With DFT-r2SCAN, we obtain for Ra2B5O9I (Pnn2) an enthalpy of formation of -2.7 eV per atom.
Calculations on Gd4PdGa12 (Im-3m) with DFT-r2SCAN yield an enthalpy of formation of -0.6 eV per atom.